1. CdCu₄S₆Sn (P2/m, monoclinic): PBEsol cell volume V 198.6 Å³, number of formula units Z 1
2. GeSb₃ScTe₇ (P3m1, trigonal): rev-vdW-DF2 unit cell volume 373.4 Å³, number of formula units Z 1
3. OsPt₅ (Cmmm, orthorhombic): HSE06 cell volume (12 atoms) 178.7 Å³
4. Cd3In2O6 (R3m): PBEsol+D3 unit cell volume (hexagonal axes, Z = 3) 492.2 Å³
5. Fe6InGe (P4/mmm): PBEsol unit cell volume 98.80 Å³, number of atoms in the cell 8
6. Na₄Ru(NO₂)₆·H₂O (C2/c, monoclinic): r2SCAN unit cell volume (104 atoms) 1222 Å³
7. PtRhZr (P6₃/mmc, hexagonal): HSE12s conventional cell volume (6 atoms) 97.68 Å³
8. MnNiSn (F4̄3m, cubic): PET-OMat-S (machine-learned potential) volume of the conventional unit cell 204.3 Å³, number of formula units Z 4, volume per atom 17.02 Å³
9. Ca₆Ni₃PdRh₂ (Immm, orthorhombic): PBEsol volume of the unit cell (Z = 2) 462.6 Å³
10. AsB₄P₃ (P4̄3m, cubic): PBEsol conventional cell volume 96.36 Å³, number of atoms in the cell 8, volume per atom 12.04 Å³
11. Al₃Ir₄Sn₃ (P2/m, monoclinic): HSE06 cell volume (Z = 1) 173.7 Å³
12. CuO₃V (Im3̄, cubic): r2SCAN unit cell volume (Z = 8) 376.0 Å³
13. O₃OsRb (P6₃/mmc, hexagonal): r2SCAN unit cell volume 277.8 Å³, number of formula units Z 4
14. K₂SnSrTe₄ (I4̄2m, tetragonal): r2SCAN unit cell volume (Z = 2) 594.7 Å³, volume per atom 37.17 Å³
15. MgFeVO5 (C2/c): r2SCAN unit cell volume 385.6 Å³, number of atoms in the cell 32
16. K₃NiO₆ (C2/c, monoclinic): r2SCAN unit cell volume (Z = 4) 748.8 Å³, volume per atom 18.72 Å³
17. RaTe₂ (C2/c, monoclinic): PBEsol cell volume 499.9 Å³, number of formula units Z 4
18. Li₂NbO₆Sb (R3̄, rhombohedral): PBE cell volume (hexagonal axes) 331.3 Å³, number of atoms in the cell 30
19. Ba₃CaLa₂N₄ (Pm, monoclinic): PBEsol cell volume V 251.3 Å³, number of formula units Z 1
20. Ag₂Ba₂S₄Sc₂SeTe (Amm2, orthorhombic): PBEsol unit-cell volume (24 atoms) 581.5 Å³
21. TaNbMo2O8 (P-1): PET-OMat-S (machine-learned potential) volume of the unit cell 136.7 Å³, number of formula units Z 1
22. B₂Cu₂STe₃ (C2, monoclinic): optPBE-vdW unit cell volume (16 atoms) 324.7 Å³
23. ordered SrSe₀.₈Te₀.₂ (Immm, orthorhombic): optB88-vdW unit cell volume 640.1 Å³, number of atoms in the cell 20
24. Sc2MnSi2 (C2/m): r2SCAN unit cell volume 343.2 Å³, number of atoms in the cell 20, volume per atom 17.16 Å³
25. O₄PbU (R3̄m, rhombohedral): BEEF-vdW volume of the unit cell (hexagonal axes) 263.7 Å³, number of atoms in the cell 18, volume per atom 14.65 Å³
26. AlNbO₉V₂ (C2/m, monoclinic): r2SCAN unit cell volume 615.7 Å³, number of formula units Z 4
27. P2O3 (Fd-3m): r²SCAN+D4 cell volume (Z = 16) 1324 Å³
28. Cd2Hg2S3Se (Pm): Stillinger-Weber (force field) volume of the conventional unit cell 205.5 Å³, number of formula units Z 1, volume per atom 25.69 Å³
29. NbS2 (C2/m): r²SCAN+D3(BJ) cell volume V 115.7 Å³, number of formula units Z 2
30. CdI2-type S₂Si: LDA unit cell volume (Z = 1) 52.17 Å³
31. SSe₃Sn₄ (Pm, monoclinic): rVV10 volume of the conventional unit cell 224.9 Å³, number of formula units Z 1
32. AlAuGa (F4̄3m, cubic): PET-MAD-S 1.6 (machine-learned potential) cell volume V 221.4 Å³, number of atoms in the cell 12